Calculated properties

crystal, space group, functional, result
ZnMn2Se4, Fd-3m, r²SCAN, mean Bader atomic volume of zinc 15.1 Å³; mean Bader atomic volume of manganese 11.2 Å³; mean Bader atomic volume of selenium 28.4 Å³
Ag2CeCl8, C2/c, r2SCAN+rVV10, mean Bader atomic volume of silver 19.0 Å³; mean Bader atomic volume of cerium 17.8 Å³; mean Bader atomic volume of chlorine 29.5 Å³
BaPtZn3, Imma, r²SCAN, mean Bader atomic volume of barium 28.3 Å³; mean Bader atomic volume of platinum 27.7 Å³; mean Bader atomic volume of zinc 18.8 Å³
Rb4NaTl3I8, R-3m, r2SCAN+rVV10, mean Bader atomic volume of rubidium 30.3 Å³; mean Bader atomic volume of sodium 11.4 Å³; mean Bader atomic volume of thallium 34.1 Å³; mean Bader atomic volume of iodine 58.5 Å³
SrPdAg2In, Imm2, r²SCAN, mean Bader atomic volume of strontium 19.9 Å³; mean Bader atomic volume of palladium 25.0 Å³; mean Bader atomic volume of silver 24.0 Å³; mean Bader atomic volume of indium 22.8 Å³
Rb2TiI4Cl2, C2/m, r2SCAN+rVV10, mean Bader atomic volume of rubidium 29.0 Å³; mean Bader atomic volume of titanium 9.7 Å³; mean Bader atomic volume of iodine 46.2 Å³; mean Bader atomic volume of chlorine 31.3 Å³
AuF6Fe, R-3, r2SCAN+U, mean Bader atomic volume of iron 7.1 Å³; mean Bader atomic volume of gold 14.9 Å³; mean Bader atomic volume of fluorine 14.3 Å³
B12Cl12Cs2, Fm-3, r2SCAN+rVV10, mean Bader atomic volume of cesium 39.9 Å³; mean Bader atomic volume of boron 5.7 Å³; mean Bader atomic volume of chlorine 32.0 Å³
β-O7P2Sn2, -, r²SCAN, mean Bader atomic volume of tin 24.7 Å³; mean Bader atomic volume of phosphorus 2.9 Å³; mean Bader atomic volume of oxygen 15.9 Å³
Ag3In, C2/m, r²SCAN, mean Bader atomic volume of silver 18.3 Å³; mean Bader atomic volume of indium 18.7 Å³
Na3BrCl2, P-3m1, r²SCAN, mean Bader atomic volume of sodium 9.3 Å³; mean Bader atomic volume of bromine 40.7 Å³; mean Bader atomic volume of chlorine 36.0 Å³
Au3Bi2Sn, Cmcm, r2SCAN+rVV10, mean Bader atomic volume of gold 23.5 Å³; mean Bader atomic volume of tin 21.9 Å³; mean Bader atomic volume of bismuth 26.9 Å³
NiIrSn2, P-3m1, r²SCAN, mean Bader atomic volume of nickel 13.8 Å³; mean Bader atomic volume of iridium 22.0 Å³; mean Bader atomic volume of tin 18.7 Å³
Al16Rh7Ti6, Fm-3m, r²SCAN, mean Bader atomic volume of titanium 12.5 Å³; mean Bader atomic volume of rhodium 32.7 Å³; mean Bader atomic volume of aluminum 8.3 Å³
Mg2VCl6, C2/m, r2SCAN+U+rVV10, mean Bader atomic volume of magnesium 5.4 Å³; mean Bader atomic volume of vanadium 11.3 Å³; mean Bader atomic volume of chlorine 29.2 Å³
CrAu4, I4/m, r²SCAN, mean Bader atomic volume of chromium 11.2 Å³; mean Bader atomic volume of gold 18.5 Å³
Cl2Cu2O4Sr2Yb, I4/mmm, r2SCAN+U, mean Bader atomic volume of strontium 16.7 Å³; mean Bader atomic volume of ytterbium 12.5 Å³; mean Bader atomic volume of copper 10.4 Å³; mean Bader atomic volume of oxygen 12.0 Å³; mean Bader atomic volume of chlorine 27.7 Å³
AuCd2Na3O6, C2/m, r²SCAN, mean Bader atomic volume of sodium 8.1 Å³; mean Bader atomic volume of cadmium 14.7 Å³; mean Bader atomic volume of gold 12.3 Å³; mean Bader atomic volume of oxygen 14.0 Å³
Dy2ErO6Rb3, C2/m, r²SCAN, mean Bader atomic volume of rubidium 22.7 Å³; mean Bader atomic volume of dysprosium 13.9 Å³; mean Bader atomic volume of erbium 13.1 Å³; mean Bader atomic volume of oxygen 15.6 Å³
Cs4FeSe4, P42/nmc, r2SCAN+rVV10, mean Bader atomic volume of cesium 41.1 Å³; mean Bader atomic volume of iron 12.2 Å³; mean Bader atomic volume of selenium 43.7 Å³
CrIr2Mo, Pmm2, r²SCAN, mean Bader atomic volume of molybdenum 12.4 Å³; mean Bader atomic volume of chromium 9.6 Å³; mean Bader atomic volume of iridium 17.4 Å³
AuIrLaSn2, P4/nmm, r²SCAN, mean Bader atomic volume of lanthanum 23.2 Å³; mean Bader atomic volume of iridium 26.4 Å³; mean Bader atomic volume of gold 25.2 Å³; mean Bader atomic volume of tin 20.5 Å³
Al9Sc2Ti, P4/mmm, r²SCAN, mean Bader atomic volume of scandium 11.4 Å³; mean Bader atomic volume of titanium 12.3 Å³; mean Bader atomic volume of aluminum 18.1 Å³
C8H7NO2S, P21/c, r2SCAN+rVV10, mean Bader atomic volume of carbon 11.1 Å³; mean Bader atomic volume of hydrogen 6.4 Å³; mean Bader atomic volume of oxygen 18.3 Å³; mean Bader atomic volume of nitrogen 21.7 Å³; mean Bader atomic volume of sulfur 6.5 Å³
Ge7N10Sr, Pc, r²SCAN, mean Bader atomic volume of strontium 21.9 Å³; mean Bader atomic volume of germanium 8.9 Å³; mean Bader atomic volume of nitrogen 16.6 Å³
LaZn12, I4/mmm, r²SCAN, mean Bader atomic volume of lanthanum 21.8 Å³; mean Bader atomic volume of zinc 15.2 Å³
C16H14IN3O2, P1, r2SCAN+rVV10, mean Bader atomic volume of carbon 10.1 Å³; mean Bader atomic volume of hydrogen 6.4 Å³; mean Bader atomic volume of oxygen 13.2 Å³; mean Bader atomic volume of nitrogen 13.1 Å³; mean Bader atomic volume of iodine 45.3 Å³
Au8Hf, I4/mmm, r²SCAN, mean Bader atomic volume of hafnium 12.3 Å³; mean Bader atomic volume of gold 18.6 Å³
VMnAs, P4/nmm, r²SCAN, mean Bader atomic volume of vanadium 11.1 Å³; mean Bader atomic volume of manganese 12.5 Å³; mean Bader atomic volume of arsenic 21.1 Å³
Ca8N3P2, C2/m, r²SCAN, mean Bader atomic volume of calcium 15.8 Å³; mean Bader atomic volume of phosphorus 51.1 Å³; mean Bader atomic volume of nitrogen 22.8 Å³
AsCr6Ga, R-3, r²SCAN, mean Bader atomic volume of chromium 13.1 Å³; mean Bader atomic volume of gallium 17.4 Å³; mean Bader atomic volume of arsenic 20.5 Å³
Ba2SrInO, P4/mmm, r2SCAN+rVV10, mean Bader atomic volume of barium 29.8 Å³; mean Bader atomic volume of strontium 22.2 Å³; mean Bader atomic volume of indium 57.0 Å³; mean Bader atomic volume of oxygen 16.9 Å³